DFT results

We ran a model fitted to full electron-phonon transport (PBEsol, on bands fitted to HSE06's, with spin-orbit coupling) on cubic ordered In0.75Al0.25P [P-43m] and found that its optimised power factor S²σ for hole doping (directional mean, model calibrated on full matrix elements) is 21 μW/(cm K²).
We ran a model fitted to full electron-phonon transport (PBEsol, on bands fitted to HSE06's, with spin-orbit coupling) on orthorhombic Sc2TeSe2 [Immm] and found that its optimised power factor S²σ for hole doping (directional mean, model calibrated on full matrix elements) is 5.1 μW/(cm K²).